Computed values

We ran r2SCAN on A15 V3Rh (remark: metallic, and in good metals electrons carry most of the heat) and found that its electronic contribution to the thermal conductivity at room temperature (Wiedemann–Franz law) is 32 W m-1 K-1, its Pugh's ratio B/G is 2.03, its longitudinal sound velocity is 6.99 km/s, its shear wave velocity is 3.81 km/s, its mean acoustic wave velocity is 4.25 km/s, its ΘD is 533 K and its minimum lattice thermal conductivity is 1.4 W m-1 K-1. We ran r2SCAN on cubic LiYCuIn [F-43m, No. 216] and found that its position of the reflectivity dip is 450 nm and its reflectivity at the dip is 42 %.